Crystal & Space group & Method & Result \\
\hline
KBaGaTe5 & I4/mcm & r2SCAN+rVV10 & conventional cell volume (Z = 4) 1037 Å³ \\
Co5RhNi5 & P1, no. 1 & MACE-MPA-0 (machine-learned potential) & unit cell volume (11 atoms) 124.8 Å³ \\
Sr2TiSi2O8 & P4bm, no. 100 & DFT (PBE) & volume of the conventional unit cell 370.2 Å³; number of formula units Z 2 \\
ilmenite-type LiAsO3 & - & r2SCAN meta-GGA & unit cell volume (hexagonal axes, 30 atoms) 284.7 Å³ \\
TaAs & I4_1md, no. 109 & PET-OMat-S (machine-learned potential) & volume of the unit cell 141.1 Å³; number of atoms in the cell 8 \\
RuRh & P-3m1, no. 164 & DFT (PBEsol) & unit cell volume 53.73 Å³; number of formula units Z 2; volume per atom 13.43 Å³ \\
SnSb2S2Te2 & R3m, no. 160 & r2SCAN+rVV10 & conventional cell volume (hexagonal axes, Z = 3) 594.1 Å³; volume per atom 28.29 Å³ \\
FeCo3B4 & Pmm2, no. 25 & MACE-MPA-0 (machine-learned potential) & unit-cell volume 62.71 Å³; number of atoms in the cell 8 \\
SnGeO4 & F-43m, no. 216 & r2SCAN meta-GGA & cell volume (24 atoms) 592.8 Å³; volume per atom 24.70 Å³ \\
Co2PdS4 & Fd-3m, no. 227 & r2SCAN meta-GGA & unit cell volume 867.4 Å³; number of formula units Z 8 \\
Ag2HgBr4 & Fd-3m & r2SCAN+rVV10 & cell volume V 1583 Å³; number of formula units Z 8 \\
V6PdSi & Pm-3, no. 200 & r2SCAN meta-GGA & volume of the unit cell (Z = 1) 106.1 Å³ \\
rutile MnF2 & P42/mnm & HSE06+D3 & unit cell volume (Z = 2) 77.76 Å³ \\
C15 NbCr2 & Fd-3m & r2SCAN+D3 & unit cell volume (Z = 8) 326.2 Å³ \\
LaLuCo2Si2 & Imma, no. 74 & DFT (PBEsol) & volume of the conventional unit cell 423.7 Å³; number of formula units Z 4 \\
C4H8N10S8 & P-1, no. 2 & r2SCAN+D4 & unit cell volume (30 atoms) 406.2 Å³ \\
Na6CSe & P-6m2, no. 187 & DFT (PBEsol) & unit cell volume 178.9 Å³; number of atoms in the cell 8; volume per atom 22.36 Å³ \\
Sr2ZrSnO6 & P4/mmm, no. 123 & DFT (PBE) & volume of the conventional unit cell (Z = 1) 141.3 Å³ \\
Ru2AlGe & P4/mmm & r2SCAN meta-GGA & unit cell volume (4 atoms) 53.08 Å³ \\
ErPdSn & P-62m, no. 189 & r2SCAN meta-GGA & cell volume V 190.6 Å³; number of atoms in the cell 9; volume per atom 21.18 Å³ \\
GeClF3 & R3m, no. 160 & r2SCAN meta-GGA & unit cell volume (hexagonal axes, 15 atoms) 326.7 Å³ \\
YPt2Ga2 & P4/nmm, no. 129 & DFT (PBEsol) & cell volume V (Z = 2) 179.4 Å³ \\
CuAs2F8 & C2/m, no. 12 & r2SCAN+U+rVV10 & conventional cell volume 330.4 Å³; number of formula units Z 2 \\
TiCuAl & Imma & r2SCAN meta-GGA & unit cell volume (12 atoms) 173.6 Å³; volume per atom 14.47 Å³ \\